Calculated properties

formula  space group  method  remark  result
RbNaAg4Au2S4  C2/m  HSE12  -  K0 9 GPa
CaNiVO9P2  Pnma  r2SCAN+U  -  modulus of the nickel nuclear quadrupole coupling e²Qq/h 20.5 MHz; highest nuclear quadrupole resonance frequency of nickel 10.3 MHz; Vzz at the V nucleus 4.17 ×10²¹ V/m²; electric field gradient asymmetry η at the vanadium nucleus 0.97; modulus of the vanadium nuclear quadrupole coupling e²Qq/h 5.24 MHz; highest nuclear quadrupole resonance frequency of vanadium 1.01 MHz
Na3BrCl2  P-3m1  r2SCAN  -  modulus of the chlorine nuclear quadrupole coupling e²Qq/h 1.34 MHz; highest nuclear quadrupole resonance frequency of chlorine 0.668 MHz
non-crystalline Fe67Y20B13  -  r2SCAN  a learned potential made the glass; this method failed its lab check  phonon thermal conductivity at 300 K 0.60 W/m·K
HfRh3Ge2  P63/mmc  r2SCAN  -  shear modulus 76.4 GPa; E 204 GPa; Poisson ratio 0.34; ρ 11.6 g/cm3; modulus of hydrostatic compression 206 GPa; AU 0.08
Ba2CuZn7  P-4m2  r2SCAN  -  bulk resistivity times mean free path along the axis where the product is largest 21.2 ×10⁻¹⁶ Ω m²
Hf5ZnSb3  P63/mcm  r2SCAN  -  magnetic moment 0.00 μB per atom
Fe2GdBa3O9  P3m1  r2SCAN+U  -  300 K effective density of valence-band states NV 3.3e+20 cm^-3; separation of the two highest valence bands in the VBM spin channel 0.06 eV; energy separation between the spin-up and spin-down valence-band maxima 0.71 eV